Computed values

Cs2W3Mo3Se6 (P-6) (temperature: 300) was studied in r2SCAN+rVV10, where its lattice thermal conductivity in its best direction at 300 K by the Boltzmann equation in r2SCAN equals 7.77 W/(m K), its mean lattice thermal conductivity with one isotope of each element at 300 K by the Boltzmann equation in r2SCAN equals 3.19 W/(m K), its share of the heat-carrying phonons' scattering that is by four-phonon collisions at 300 K by the Boltzmann equation in r2SCAN equals 7.9 %, its free path beyond which half of the heat is carried at 300 K by the Boltzmann equation in r2SCAN equals 35.1 nm, its lattice thermal conductivity along a at 300 K by the Boltzmann equation in r2SCAN equals 0.77 W/(m K) and its lattice thermal conductivity along b at 300 K by the Boltzmann equation in r2SCAN equals 0.77 W/(m K).
Within r2SCAN+rVV10 shifted to the HSE06 gap, CuInGeSe4 (I-4) is found to have a refractive index at 589 nm (across c) of 3.24 and a refractive index at 589 nm (along c) of 3.37.
Ca4Cu2Ag5 (P2/m) was studied in r2SCAN, where its states at the Fermi level equals 0.34 per eV per atom.
SrPdO3 (C2221) was studied in r2SCAN, where its gap slope with pressure equals 3.1 meV/GPa, its theoretical gap slope with log volume equals -0.36 eV, its theoretical least direct gap slope with log volume equals -0.38 eV and its hydrostatic bulk modulus equals 118 GPa.
Within r2SCAN, Sc2FeAgC (P4/mmm) is found to have an electrons per atom (filled shells, Sc 3d) of 1.8, a band centre from the Fermi level (filled shells, Sc 3d) of -2.09 eV, an electrons per atom (filled shells, Fe 3d) of 6.7, a band centre from the Fermi level (filled shells, Fe 3d) of -2.35 eV, an electrons per atom (filled shells, Ag 4d) of 9.7 and a band centre from the Fermi level (filled shells, Ag 4d) of -5.16 eV.
Within HSE06, K2SmHoTe4 (P2/m) (remark: 4f levels left out) is found to have a theoretical least direct gap of 1.87 eV, a theoretical band gap with spin-orbit coupling of 1.57 eV and a theoretical least direct gap with spin-orbit coupling of 1.57 eV.
ordered W0.5Mo0.5F3 (R-3) (temperature: 300) was studied in r2SCAN+U+rVV10, where its share of the heat-carrying phonons' scattering that is by four-phonon collisions at 300 K by the Boltzmann equation in r2SCAN+U equals 12.8 % and its free path beyond which half of the heat is carried at 300 K by the Boltzmann equation in r2SCAN+U equals 17.2 nm.
Within r2SCAN+U shifted to the HSE06 gap, Co3TeO8 (P63mc) is found to have a refractive index at long wavelengths of 2.62, an electronic permittivity of 6.88, a refractive index at 589 nm of 2.53, a birefringence at long wavelengths of 0.350, a birefringence at 589 nm of 0.304 and an onset of direct absorption at 1 per μm of 1.80 eV.
Within r2SCAN, a Ti-for-In substitution in tetragonal AgInS2 (1 out of 10) is found to have a theoretical widest gap near the Fermi level of 0.954 eV and a theoretical gap between filled and empty levels of 0.027 eV. Measurements on undoped AgInS2 (tetragonal chalcopyrite, I-42d) find a band gap of 1.87 eV.
C8H16LiNO (P-1) was studied in r2SCAN+rVV10, where its electrons per atom (filled shells, H 1s) equals 0.6 and its band centre from the valence band top (filled shells, H 1s) equals -6.59 eV.
TiAu2Zn6 (C2/m) was studied in r2SCAN, where its states at the Fermi level equals 0.31 per eV per atom.
CaFe5As3 (P21/m) was studied in r2SCAN, where its shear modulus equals 56 GPa and its Young's modulus equals 142 GPa.